Simulation summary

Crystal & Space group & System & Functional & Thermopower at 600 K for a doping level of 1e+18 cm⁻³ [μV/K] & Thermopower at 600 K for a doping level of 1e+19 cm⁻³ [μV/K] & Thermopower at 600 K for a doping level of 1e+20 cm⁻³ [μV/K] & Thermopower at 600 K for a doping level of 1e+21 cm⁻³ [μV/K] \\
\hline
rhombohedral BaNb₂O₃(PO₄)₂ & R-3m & electron carriers & HSE06 + spin-orbit coupling & -689 & -492 & -309 & -180 \\
Li2ZnSnS4 & Pc & electrons & HSE06 + spin-orbit coupling & -495 & -302 & -151 & -91 \\
tetragonal rubidium hexabromotellurate & - & free holes & HSE06 + spin-orbit coupling & 729 & 531 & 332 & 130 \\
monoclinic CaRhF₅ & C2/c & electron carriers & HSE06 + spin-orbit coupling & -757 & -558 & -360 & -160 \\